Computed values

CuZrSbO₅ [Cmc2₁] / r²SCAN+rVV10 / cell volume V: 427.2 Å³ / number of formula units Z: 4
Ti₃Co₃SnSi₂ [P6̄2m] / DFT (PBEsol) / unit cell volume (Z = 1): 123.6 Å³
FeCo₃ [Pm3̄m] / DFT (PBEsol) / unit-cell volume: 42.29 Å³ / number of atoms in the cell: 4
CrMoCo₈ [P4/m] / PET-OMat-S (machine-learned potential) / unit cell volume: 111.7 Å³ / number of formula units Z: 1 / volume per atom: 11.17 Å³
CdInPSe [R3m] / r2SCAN meta-GGA / cell volume (hexagonal axes): 326.0 Å³ / number of formula units Z: 3
Hg4SnS4Te [R3m] / PET-OMat-S (machine-learned potential) / cell volume (hexagonal axes): 710.9 Å³ / number of atoms in the cell: 30
Os₃RuSe₈ [R3̄] / DFT (PBEsol) / unit-cell volume (hexagonal axes, Z = 3): 628.1 Å³
SrLaAlTiO₆ [P4mm] / r2SCAN meta-GGA / conventional cell volume: 114.4 Å³ / number of atoms in the cell: 10
ScPt3Ge [P4mm] / HSE12s / conventional cell volume (5 atoms): 89.94 Å³
AuSb₃ [R3̄m] / DFT (PBEsol) / unit-cell volume (hexagonal axes, Z = 3): 303.5 Å³
CsK₂Au₃Sb₂ [R3̄m] / r²SCAN+rVV10 / unit cell volume (hexagonal axes): 745.9 Å³ / number of formula units Z: 3 / volume per atom: 31.08 Å³
MgNpRuO₆ [P3̄1c] / r2SCAN meta-GGA / unit cell volume: 212.0 Å³ / number of atoms in the cell: 18
Mo₃Te₃I [R3̄] / r2SCAN meta-GGA / cell volume V (hexagonal axes, 42 atoms): 1141 Å³
BaSrCa₂O₈ [C2/m] / r2SCAN meta-GGA / conventional cell volume (24 atoms): 341.4 Å³
Mg2HfPt3 [P4/mmm] / mBEEF / cell volume: 96.82 Å³ / number of formula units Z: 1 / volume per atom: 16.14 Å³
MgGaBi [F-43m] / HSE06 hybrid DFT / cell volume (12 atoms): 322.2 Å³